[HSE06 hybrid DFT] 4H-SiC [P63mc, #186], As at the Si position neighboring interstitial H: magnetic moment (q = +2) = 0 μ_B, magnetic moment (q = 0) = 0 μ_B
[HSE06 hybrid DFT] beta-Ga2O3 [C2/m, #12], Ge at the Ga position neighboring a vacancy on the Ga sublattice: magnetic moment (q = 0) = 2 μ_B, magnetic moment (q = -2) = 0 μ_B